Simulation summary

ThNCl [P4/nmm]
functional: PET-MAD-S 1.6 (machine-learned potential)
unit-cell volume (Z = 2): 117.2 Å³
volume per atom: 19.53 Å³

potassium phosphide [No. 194]
functional: r²SCAN+rVV10
unit cell volume: 274.0 Å³
number of atoms in the cell: 8

LuY [No. 187]
functional: MACE-MPA-0 (machine-learned potential)
conventional cell volume (2 atoms): 61.25 Å³
volume per atom: 30.62 Å³

SrNi<sub>2</sub>Zn [No. 51]
functional: r²SCAN
unit-cell volume (8 atoms): 147.1 Å³